DFT results

- Sr2InGaO5 [Cmc21, no. 36]: DFT-r2SCAN elastic constant C44 58.0 GPa, elastic constant C55 54.2 GPa, elastic constant C66 68.7 GPa
- ScIrGa5 [P4/mmm, no. 123]: DFT-r2SCAN formation energy -0.55 eV atom⁻¹
- Tl2SrCdF6 [Pmma], ion: Mn2+, site: Sr: r²SCAN+U, scaled to measurement E_em(Mn²⁺) from r²SCAN+U 2.15 eV
- HfW2O8 [P-3m1, no. 164]: DFT-HSE06 p-type Fermi surface complexity factor calculated with the HSE06 hybrid functional 5.6, HSE06 hole effective mass along the lightest direction 4.28 mₑ, HSE06-calculated hole mass m_h along the highest-mass direction 5.56 mₑ, smallest HSE06 direct gap between the top two valence bands near the band edge 0.01 eV, assured HSE06 complexity factor for holes 1.7, assured hole DOS mass m_dh calculated with the HSE06 hybrid functional 5.54 mₑ
- GaAl4N2P3 [I-4m2], -1.6% biaxial strain in the (001) plane: DFT-r2SCAN volume per atom 15.5 Å³ per atom
- V4WRu3 [Pmmm, no. 47]: DFT-r2SCAN V 3d partial density of states at the Fermi level per eV per V atom 1.29, W 5d partial density of states at the Fermi level per eV per W atom 0.20, Ru 4d partial density of states at the Fermi level per eV per Ru atom 0.52
- AgHgPuO5 [C2/c, no. 15]: DFT-r2SCAN number of 4d electrons per silver atom in filled states 9.8, Ag 4d-band center vs. VBM (occupied states) -1.77 eV, number of 5d electrons per mercury atom in filled states 9.7, Hg 5d-band center vs. VBM (occupied states) -5.79 eV, number of 6d electrons per plutonium atom in filled states 1.7, Pu 6d-band center vs. VBM (occupied states) -4.13 eV
- SrTmAgSe3 [P21/m, no. 11]: r²SCAN+rVV10 zz component of the Ag electric-field-gradient tensor in its principal axis system 3.36 ×10²¹ V/m², η_Q(Ag) 0.03, zz component of the Sr electric-field-gradient tensor in its principal axis system -1.81 ×10²¹ V/m², η_Q(Sr) 0.91, magnitude of the Sr quadrupole coupling constant 13.3 MHz, position of the highest-frequency peak in the strontium NQR spectrum 2.07 MHz
- La4Ni3O8 [I4/mmm], Ag substituting for Ni (site 1 of 2), 1 in 6: DFT-PBEsol (remark: doubtful: two programs disagree under PBEsol) mean density of states in a window of roughly ±0.4 eV centred on E_F 0.328 states/eV per atom, spin polarization P close to the Fermi level -1.46 %, net magnetic moment of the simulation cell (spin only) 0.319 μ_B
- La2Ir2Al [Immm, no. 71]: DFT-r2SCAN unscreened free-carrier plasma energy ħω_p 3.52 eV, minimum Drude plasma frequency over polarization directions 2.69 eV, energy of the lowest-lying plasmon 12.48 eV, solar energy absorption of an opaque layer 45 %, light transmittance τ_v of a 10 nm layer 30 %, spectral width of the hyperbolic regime 0.00 eV
- Dy3Co6Sn5 [Immm, no. 71]: DFT-r2SCAN (remark: 4f levels left out) computed band gap 0.00 eV
- LaMg3Ag2 [P6/mmm], (30-31) surface: DFT-r2SCAN adsorption energy of intact H2 (r²SCAN) -0.17 eV